Calculations on Bi2CoPb2Pd5Se4 (P2/m) with r2SCAN yield a maximum on-site magnetic moment of 1.62 μB, a magnetic polarization J of 0.00 T, an abs((N_↑ − N_↓)/(N_↑ + N_↓)) at E_F of 0.00 % and a magnetic energy difference ΔE = E_other − E_FM (lowest-energy other order) of -10.6 meV per magnetic atom.